{"formula": "Ca2SSe", "sg": "P-6m2", "xc": "SevenNet-0 (machine-learned potential)", "unit cell volume [Å³]": 123.1, "number of formula units Z": 1}
{"formula": "BaMg2P2", "sg": "P-3m1", "xc": "r²SCAN", "unit-cell volume (Z = 1) [Å³]": 125.2}
{"formula": "BaCu2GeSe4", "sg": "P3121, #152", "xc": "r²SCAN", "unit cell volume [Å³]": 600.5, "number of formula units Z": 3}
{"formula": "Hf6Sn2O", "sg": "P4/mnc, #128", "xc": "r²SCAN", "cell volume V (18 atoms) [Å³]": 347.8}
{"formula": "WMo2", "sg": "Fmmm", "xc": "r²SCAN", "unit cell volume [Å³]": 188.7, "number of formula units Z": 4, "volume per atom [Å³]": 15.73}
{"formula": "Ga4SbP3", "sg": "P63mc", "xc": "HSE06", "cell volume [Å³]": 355.7, "number of atoms in the cell": 16}
{"formula": "VMn3Pd12", "sg": "P4/mmm", "xc": "r²SCAN", "volume of the unit cell [Å³]": 236.0, "number of atoms in the cell": 16}
{"formula": "CaMgNH", "sg": "I41md, #109", "xc": "PET-OMAD-S+D3(BJ) (machine-learned potential)", "unit cell volume (Z = 4) [Å³]": 201.1}
{"formula": "Ta3B4", "sg": "Immm, #71", "xc": "PET-MAD-S 1.6 (machine-learned potential)", "cell volume (Z = 2) [Å³]": 144.2}
{"formula": "osmium sesquisilicide", "sg": "Pbcn, #60", "xc": "GGA-PBE", "volume of the unit cell [Å³]": 570.0, "number of atoms in the cell": 40}
{"formula": "bismuth tantalate", "sg": "P21, #4", "xc": "r²SCAN", "conventional cell volume (12 atoms) [Å³]": 147.4}
{"formula": "YNiSi2", "sg": "Amm2, #38", "xc": "GGA-PBEsol", "unit cell volume (Z = 2) [Å³]": 148.6}
{"formula": "RhNiAl2", "sg": "Fm-3m, #225", "xc": "LDA", "cell volume V [Å³]": 196.7, "number of atoms in the cell": 16, "volume per atom [Å³]": 12.29}
{"formula": "Gd2NiRuO6", "sg": "P21/c", "xc": "PBE+U", "volume of the unit cell (20 atoms) [Å³]": 237.6}
{"formula": "ScPb2NbO6", "sg": "Amm2, #38", "xc": "vdW-DF", "unit cell volume [Å³]": 297.2, "number of formula units Z": 2, "volume per atom [Å³]": 14.86}
{"formula": "Li2Sn", "sg": "P-3m1, #164", "xc": "r²SCAN", "unit-cell volume [Å³]": 56.31, "number of atoms in the cell": 3}